| Compound | Symmetry | Functional | Result |
|---|---|---|---|
| Zr3NbN4 | I4/mmm | DFT (PBEsol) | unit cell volume 183.2 Å³; number of atoms in the cell 16 |
| zirconium disulphide (ZrS2) | P42/nmc | DFT-LDA | unit-cell volume (6 atoms) 117.4 Å³ |
| Ca2TiF6 | I4/mmm | r2SCAN meta-GGA | unit cell volume (18 atoms) 227.9 Å³ |
| Cs2TlGaF6 | Fm-3m | r2SCAN meta-GGA | volume of the unit cell (Z = 4) 768.4 Å³ |
| YLu3Fe4O12 | Pm | PBE+U | conventional cell volume 224.4 Å³; number of atoms in the cell 20; volume per atom 11.22 Å³ |
| Ba2Ag8S7 | Pmn21 | r2SCAN meta-GGA | volume of the unit cell (34 atoms) 761.9 Å³; volume per atom 22.41 Å³ |
| Lu6TeO12 | R-3 | r2SCAN meta-GGA | volume of the unit cell (hexagonal axes, 57 atoms) 736.2 Å³ |
| Ba2Sc2O5 | P4/mmm | HSE06 hybrid DFT | unit cell volume 140.5 Å³; number of atoms in the cell 9 |